DFT results

[HSE06] BaCaVO(PO4)2 (space group P21/c): calculated band-gap energy = 4.00 eV
[HSE06] CdHO (space group C2/m, no. 12): calculated band-gap energy = 0.99 eV
[r2SCAN] U3Al2Si3 (space group I4cm): calculated band-gap energy = 0.00 eV
[DD-RSH-CAM] Cl6CsI (space group R-3, no. 148), -3% (0001) biaxial strain: calculated band-gap energy = 4.34 eV
[HSE06] Cd3Cl8Sr (space group R-3m, no. 166): calculated band-gap energy = 4.82 eV
[LDA] pseudobrookite MgO5Ti2, strained +5.4% in shear between [010] and [100]: calculated band-gap energy = 2.75 eV [experiment: unstrained MgO5Ti2 (Cmcm): band gap = 3.6 eV (298 K)]
[LAK] Mg2Si (space group Fm-3m, no. 225), strained +4.5% in shear between [001] and [110]: calculated band-gap energy = 0.51 eV [experiment: unstrained Mg2Si (antifluorite, Fm-3m): band gap = 0.77 eV (0 K, indirect)]
[HSE06] Ag2BiCl6 (space group P42/mnm): calculated band-gap energy = 0.00 eV